Simulation summary

Q: What does PET-OMAD-S (machine-learned potential) give for Hf2ZrB6 (R-3m, #166)?
A: The transverse speed of sound in a polycrystal is 4.650 km/s and the elastic Debye temperature is 709.0 K.

Task: estimate the DFT-PBEsol result for Sc4AsP3 (Pm-3m, #221).
Answer: transverse speed of sound in a polycrystal 4.056 km/s and elastic Debye temperature 506.2 K

Task: estimate the PET-OMAD-S (machine-learned potential) result for L12 AlCu3 (Pm-3m).
Answer: transverse speed of sound in a polycrystal 2.604 km/s and elastic Debye temperature 380.4 K

Q: What does PET-OMAD-S (machine-learned potential) give for TiNb3C4 (Pm-3m, #221)?
A: The transverse speed of sound in a polycrystal is 4.578 km/s and the elastic Debye temperature is 686.1 K.